DFT results

BaYCuTe$_3$ (Cmcm, No. 63), temperature: 300, mass of: Te, mass: 32.1 by Boltzmann equation in the hybrid HSE06, with Te's mass set to 32.1 → mean lattice thermal conductivity at 300 K by the Boltzmann equation in HSE06, with one element's mass changed 1.55 W/(m K), lattice thermal conductivity in its best direction at 300 K by the Boltzmann equation in HSE06, with one element's mass changed 2.42 W/(m K), lattice thermal conductivity in its worst direction at 300 K by the Boltzmann equation in HSE06, with one element's mass changed 0.99 W/(m K), ratio of the best direction's lattice thermal conductivity to the worst's at 300 K by the Boltzmann equation in HSE06, with one element's mass changed 2.43, mean lattice thermal conductivity with one isotope of each element at 300 K by the Boltzmann equation in HSE06, with one element's mass changed 1.56 W/(m K), mean width of the phonons, as a share of their frequency, at 300 K by the Boltzmann equation in HSE06, with one element's mass changed 2.49 %
DyBi$_2$O$_4$Br (P4/mmm, No. 123) by r²SCAN → vibrational free energy (50 K) 46 meV/atom, vibrational free energy (100 K) 43 meV/atom, vibrational free energy (200 K) 27 meV/atom, vibrational free energy (298 K) 1 meV/atom, vibrational free energy (600 K) -116 meV/atom, vibrational free energy (1000 K) -328 meV/atom
BaAgVS$_4$ (P2$_1$/m, No. 11) by r²SCAN with spin–orbit coupling (remark: The undoped crystal's own electrons and holes change the coefficient by 10 μV/K or more up to 10¹⁸ per cm³ at 900 K, and the second set's often at heavier doping and lower temperature too. Those values hang on the gap, and on giving electrons and holes the same relaxation time. r2SCAN usually makes a gap too narrow) → undoped Seebeck coefficient (600 K) 181 μV/K, undoped Seebeck coefficient (900 K) 147 μV/K
Fe$_2$NiInN (P4/mmm, No. 123) by r²SCAN → nearest neighbours (Fe–N) 1.94 Å, nearest neighbours (Ni–N) 1.95 Å, nearest neighbours (Ni–In) 2.75 Å
ThNi$_2$H$_2$ (P6/mmm, No. 191) by r²SCAN → reflectance (450 nm) 53 %, reflectance (550 nm) 61 %, reflectance (633 nm) 63 %, reflectance (650 nm) 64 %
A15 Nb$_3$Sn (Pm$\bar{3}$n, No. 223) by AM05 → net magnetic moment 0.0 μB per atom
FeICl$_5$ (C2/c, No. 15) by r²SCAN+U+rVV10 → energy above hull 154 meV/atom, density 2.84 g/cm³, formation energy with spin-orbit coupling -0.561 eV/atom
Mg$_2$ScPd$_3$ (P4/mmm, No. 123), uniaxially strained by +1.5% along [110] by HSE → lowest optical phonon at the zone centre (negative if imaginary) 83.30 cm⁻¹
RbAuBr$_4$ (P2$_1$/c, No. 14) by r²SCAN with spin–orbit coupling (remark: The undoped crystal's own electrons and holes change the coefficient by 10 μV/K or more up to 10¹⁸ per cm³ at 900 K, and the second set's often at heavier doping and lower temperature too. Those values hang on the gap, and on giving electrons and holes the same relaxation time. r2SCAN usually makes a gap too narrow; The holes are so heavy that they may hop rather than move in bands, which the calculation assumes) → undoped conductivity over relaxation time (900 K) 0.00055 ×10¹⁸ per Ω m s
HfNiRhPt (Pmmm, No. 47) by r²SCAN → volume 15 Å³ per atom
hcp Ag (P6$_3$/mmc, No. 194), ε$_{biax}$ = +2% in the (11$\bar{2}$0) plane, all other strains zero by HSE → calculated band gap 0.0 eV [lab value: unstrained Ag (Fm-3m): band gap = 0 eV (a metal, no gap)]
CaAl$_2$Te$_4$ (P4/nbm, No. 125), substitutional manganese on the aluminum site (Mn$_{\mathrm{Al}}$), 2c site (0.75, 0.25, 0) by r²SCAN+rVV10 with HSE06 band edges → unpaired electrons (charge +1) 3, unpaired electrons (charge 0) 4, unpaired electrons (charge -1) 5
LaCu2O4 (C2/c), (111) surface, ending in Cu over O, from the bulk band edges by HSE → surface electron affinity 4.3 eV
tetragonal BaWO$_4$(001) on cubic ZnGa$_2$O$_4$(100) by r²SCAN+rVV10 → shortest distance across 1.98 Å, interface dipole -0.97 eV
SrYO(BO3) (Pnma), at 600 K by r²SCAN → lattice thermal conductivity 2.0 W/(m K), isotopically pure lattice thermal conductivity 2.0 W/(m K), lattice thermal conductivity in 100 nm grains 1.7 W/(m K), lattice thermal diffusivity 0.73 mm²/s, isochoric heat capacity 2.68 MJ/(m³ K), heat capacity weighted anharmonic linewidth percent of frequency 4.8
Ba$_3$Pt$_2$ (R$\bar{3}$c, No. 167) by r²SCAN → states at the Fermi level 0.52 per eV per atom
Pt$_3$Ni, thin film exposing the (100) face, thickness ≈ 8 Å, Co substituted for the outermost Ni by PBEsol+DMFT → largest lasting moment of a d shell in the paramagnet 1.821 μB, largest instantaneous moment of a d shell 1.978 μB
CaLaNS (R3m, No. 160) by r²SCAN → largest Pockels coefficient 3.24 pm/V, largest n3r 52.1 pm/V, largest n3r over the permittivity along the field 2.70 pm/V
TiVSn$_2$S$_8$ (P$\bar{3}$m1, No. 164), (0001) biaxial strain, ε = -1.2% by rVV10 → net magnetic moment 0.1 μB per atom
K3Bi2NpS6 (C2/m) by r²SCAN+rVV10 → electron density of states mass 1.5 m_e, effective density of conduction states at 300 K 4.8e+19 per cm³, distance to the next conduction band of its spin 0.43 eV, hole mass 43 m_e, hole density of states mass 12 m_e, effective density of valence states at 300 K 1e+21 per cm³
Cu$_2$InGaTe$_4$ (I$\bar{4}$2m, No. 121) by r²SCAN+rVV10 shifted to the HSE06 gap → calculated onset above band gap 0.07 eV, onset of direct absorption at 10 per μm 1.88 eV, direct absorption at 589 nm 18 per μm, efficiency of an ideal solar cell 0.5 μm thick by direct absorption 25.3 %
Cs2MgGeBr6 (Fm-3m) by r²SCAN with spin–orbit coupling → valence spin splitting 0.00 meV, valence spin splitting coefficient α 0.00 eV Å, conduction spin splitting 0.00 meV, conduction spin splitting coefficient α 0.00 eV Å
orthorhombic BaTiO$_3$, substitutional aluminum on the titanium site (Al$_{\mathrm{Ti}}$), optimal growth conditions for forming the defect by r²SCAN with HSE06 band edges (remark: further charges may be stable; By its imaginary polar vibration the perfect crystal would distort at 0 K, and these numbers are for the undistorted form) → formation energy with Fermi level at valence band top (charge +1) 0.75 eV, formation energy with Fermi level at valence band top (charge -1) 2.22 eV
SnPt2O6 (C2/m) by rev-vdW-DF2 → calculated smallest direct gap 1.739 eV